Calculations on Nd2MoO4(SeO3)2 (space group P-1, triclinic) (at 600 K) with r²SCAN yield a 50% thermal conductivity accumulation frequency at 100 nm grain size of 51 1/cm and a 90% thermal conductivity accumulation frequency at 100 nm grain size of 221 1/cm.
Calculations on the (10-11) MgNi2In4 surface (space group R-3m, rhombohedral) (7.4 Å film) with r²SCAN yield a surface energy γ of 0.89 J/m^2.
Calculations on a Ni-on-Cu substitution in LiCuBeSnS4 (space group I-4, tetragonal) with the study of a defect (r²SCAN, against HSE06's band edges) yield a defect formation energy for a midgap Fermi level, minimized over the allowed atomic chemical potentials of 0.63 eV.
With r²SCAN with HSE06 band edges, we obtain for Si on B's site in CuHg2BS4 (space group I-4) (in the growth that favours it most) (remark: further charges may be stable) a formation energy at the VBM for charge state +1 of -0.57 eV and a formation energy at the VBM for charge state 0 of 0.68 eV.
With GGA-PBEsol, we obtain for VB (vanadium monoboride) (space group Pnma, orthorhombic) a calculated energy band gap of 0.00 eV. Experiment gives VB (Cmcm) a band gap of 0 eV (metallic, no gap).
Calculations on La2Pd3Ga (space group Fmmm) with r²SCAN yield a maximum ρλ over the transport axes of 24.6 ×10⁻¹⁶ Ω m².
With r²SCAN, we obtain for LaY2C6 (space group C2/m, monoclinic) an E_f of -0.34 eV/atom.
With r²SCAN, we obtain for PbCu(CO3)2 (space group P-1, triclinic) a closest C–O contact distance of 1.26 angstrom, a closest Cu–O contact distance of 1.95 angstrom and a closest Pb–O contact distance of 2.57 angstrom.
Calculations on Cu2MgSe2 (space group P-3m1, trigonal) with r²SCAN yield a calculated smallest valence-to-conduction band separation at the same k-point of 1.09 eV.
Calculations on La2MgIr3Al4 (space group P-4m2, tetragonal) with r²SCAN yield a width of the hyperbolic region of 0.00 eV and an average interband ε₂ between 800 and 2500 nm of 40.
With r²SCAN, we obtain for ZrNbW (space group Imma, orthorhombic) a maximum ρλ over the transport axes of 11.5 ×10⁻¹⁶ Ω m².
With PET-OMat-S (machine-learned potential), we obtain for CuMoO4-III (space group P-1) (-1.5% biaxial strain in the (010) plane) (remark: not the ground state) a lowest zone-center optical phonon frequency (negative if imaginary) of 96.28 1/cm.